Calculations on antiperovskite Sr3SnO in Pm-3m with SevenNet-l3i5 (machine-learned potential) yield a unit-cell volume (5 atoms) of 139.2 Å³.
Calculations on tetragonal CrAlSi (chromium aluminum silicide) in I4mm with DFT (r2SCAN) yield a unit-cell volume of 76.38 Å³ and a number of formula units Z of 2.
Calculations on monoclinic SnIn intermetallic in C2/m with DFT-PBEsol yield a unit-cell volume (4 atoms) of 104.4 Å³ and a volume per atom of 26.10 Å³.
With MACE-MPA-0 (machine-learned potential), we obtain for rock-salt sodium bromide a unit-cell volume (8 atoms) of 220.7 Å³.
Calculations on alpha-zinc diphosphide with hybrid DFT (HSE06) yield a unit-cell volume of 479.8 Å³ and a number of atoms in the cell of 24.
Calculations on orthorhombic LiYB$_4$ (lithium yttrium boride) in Cmmm with DFT-PBE yield a unit-cell volume (24 atoms) of 243.8 Å³ and a volume per atom of 10.16 Å³.
Calculations on VNbO4 in Pmma with MACE-MPA-0 (machine-learned potential) yield a unit-cell volume of 224.5 Å³ and a number of atoms in the cell of 12.
With r2SCAN-L, we obtain for orthorhombic bismuth selenoiodide in Pnma a unit-cell volume of 420.4 Å³, a number of formula units Z of 4 and a volume per atom of 35.03 Å³.